{"compound": "ScCuAu", "space_group": "I4mm, tetragonal", "method": "r2SCAN meta-GGA", "elastic constant (C11) [GPa]": 152, "elastic constant (C12) [GPa]": 108, "elastic constant (C13) [GPa]": 92.8, "elastic constant (C33) [GPa]": 226, "elastic constant (C44) [GPa]": 48.1, "elastic constant (C66) [GPa]": 94.3}
{"compound": "PdZnAl4", "space_group": "I4_1/amd, tetragonal", "method": "r2SCAN meta-GGA", "elastic constant (C11) [GPa]": 150, "elastic constant (C12) [GPa]": 75.4, "elastic constant (C13) [GPa]": 76.9, "elastic constant (C33) [GPa]": 150, "elastic constant (C44) [GPa]": 59.1, "elastic constant (C66) [GPa]": 60.4}